First-principles data

Compound	Symmetry	Method	Result
InN	-	PBE	volume of the unit cell 64.37 Å³; number of formula units Z 2
Ti3WAl2C2	P3m1	r²SCAN	volume of the unit cell 108.4 Å³; number of formula units Z 1; volume per atom 13.55 Å³
TaNbO5	Cmmm	PBE	unit cell volume (28 atoms) 537.3 Å³
W4GaSe8	F-43m	GFN1-xTB (tight binding)	conventional cell volume (Z = 4) 1036 Å³
MnRhN	P4/mmm	r²SCAN	volume of the conventional unit cell 33.09 Å³; number of atoms in the cell 3
Nb6SnBi	Pm-3	vdW-DF3-opt1	volume of the conventional unit cell 148.9 Å³; number of formula units Z 1
YCu4Al2	I4/mmm	PET-OMat-S (machine-learned potential)	conventional cell volume (14 atoms) 209.9 Å³
Ir4InSb12	Im-3	r²SCAN	unit cell volume 825.2 Å³; number of formula units Z 2